Calculated properties

## MgAs2O6 (P-31m)
DFT-r2SCAN results
remark: doubtful
mh* (harmonic average over directions): 3.059 m₀

## BaPb3O4 (Cmmm)
PBEsol+D3(BJ) results
remark: doubtful: the gap is so narrow that the bands may be inverted
mh* (harmonic average over directions): 0.107 m₀

## potassium silanide (P21/m)
SCAN+rVV10 results
mh* (harmonic average over directions): 1.401 m₀

## LiZn2AlS4 (I-42m)
DFT-PBEsol results
mh* (harmonic average over directions): 0.685 m₀
Hill shear modulus: 27.98 GPa
aggregate Young's modulus Y (VRH): 73.13 GPa
elastic constant C11: 86.04 GPa
elastic constant C12: 49.19 GPa

## Ca3GeO5 (P-43m), -1.5% biaxial strain in the (001) plane, other dimensions held
vdW-DF2 results
remark: doubtful
mh* (harmonic average over directions): 2.103 m₀

## Cs3AgAuI (I4/mmm)
DFT-r2SCAN results
mh* (harmonic average over directions): 0.341 m₀
largest normal-mode wavenumber at the simulation cell's Brillouin-zone center: 75.37 cm^-1
ΔE_mix vs. P4/mmm Cs3Au2I and P4/mmm Cs3Ag2I: 3.125 meV per atom

## Y2Ag2HfZrS8 (C2/m)
DFT-PBEsol results
mh* (harmonic average over directions): 0.391 m₀

## Cd2Mg2SeTe3 (P3m1)
DFT-r2SCAN results
mh* (harmonic average over directions): 0.365 m₀

## zinc thioaluminate (P-3m1)
r²SCAN+D3(BJ) results
mh* (harmonic average over directions): 0.556 m₀

## cadmium metastannate (R32), on the lattice of ZnSnO3
PBEsol+D3(BJ) results
mh* (harmonic average over directions): 1.258 m₀

## Ta2WMoO11 (R3m)
DFT (LDA) results
remark: doubtful
mh* (harmonic average over directions): 2.207 m₀

## Na2ZnSiSe4 (I-42m)
N12 results
mh* (harmonic average over directions): 0.963 m₀
Hill shear modulus: 14.43 GPa
aggregate Young's modulus Y (VRH): 37.33 GPa
elastic constant C11: 38.45 GPa
elastic constant C12: 29.20 GPa

## ScAl2N3 (I-4m2)
TPSS results
remark: doubtful
mh* (harmonic average over directions): 1.767 m₀

## CaPb2S3 (P-3m1)
OFR2 results
mh* (harmonic average over directions): 0.262 m₀

## Gd3Sc3TeO12 (R3)
DFT-HSE06 results
mh* (harmonic average over directions): 2.011 m₀
largest local magnetic moment (spin contribution): 6.912 μB
ΔE_mix vs. R-3 Gd6TeO12 and R-3 Sc6TeO12: 26.46 meV per atom

## MgScIrSi (F-43m)
DFT (LDA) results
mh* (harmonic average over directions): 0.496 m₀